Simulation summary

[r2SCAN meta-GGA] rhombohedral ScMgPd₄Sn₂ intermetallic (space group R3̄m): σ_abs/V for a small spherical nanoparticle in water at λ = 400–700 nm = 20 μm²/μm³, σ_abs/V for a small spherical nanoparticle in water at λ = 700–1350 nm = 9.4 μm²/μm³
[r2SCAN meta-GGA] tetragonal HoTiSi (holmium titanium silicide) (space group P4/nmm): σ_abs/V for a small spherical nanoparticle in water at λ = 400–700 nm = 14 μm²/μm³, σ_abs/V for a small spherical nanoparticle in water at λ = 700–1350 nm = 5.6 μm²/μm³
[r2SCAN meta-GGA] monoclinic LaCu₁₁Ga intermetallic (space group C2/m): σ_abs/V for a small spherical nanoparticle in water at λ = 400–700 nm = 19 μm²/μm³, σ_abs/V for a small spherical nanoparticle in water at λ = 700–1350 nm = 3.0 μm²/μm³
[r²SCAN+rVV10] rhombohedral LaYTe₂ (lanthanum yttrium telluride) (space group R3m): σ_abs/V for a small spherical nanoparticle in water at λ = 400–700 nm = 17 μm²/μm³, σ_abs/V for a small spherical nanoparticle in water at λ = 700–1350 nm = 14 μm²/μm³
[r2SCAN meta-GGA] tetragonal Ti₂MnAg intermetallic (space group P4/mmm): σ_abs/V for a small spherical nanoparticle in water at λ = 400–700 nm = 11 μm²/μm³, σ_abs/V for a small spherical nanoparticle in water at λ = 700–1350 nm = 5.0 μm²/μm³
[r2SCAN meta-GGA] tetragonal Y₄PdAl₃ intermetallic (space group P4/mmm): σ_abs/V for a small spherical nanoparticle in water at λ = 400–700 nm = 15 μm²/μm³, σ_abs/V for a small spherical nanoparticle in water at λ = 700–1350 nm = 4.1 μm²/μm³
[r2SCAN meta-GGA] tetragonal ScPd₇As₂ (scandium palladium arsenide) (space group I4/mmm): σ_abs/V for a small spherical nanoparticle in water at λ = 400–700 nm = 15 μm²/μm³, σ_abs/V for a small spherical nanoparticle in water at λ = 700–1350 nm = 4.4 μm²/μm³
[r2SCAN meta-GGA] Y2PSe (space group Pmmn): σ_abs/V for a small spherical nanoparticle in water at λ = 400–700 nm = 9.3 μm²/μm³, σ_abs/V for a small spherical nanoparticle in water at λ = 700–1350 nm = 26 μm²/μm³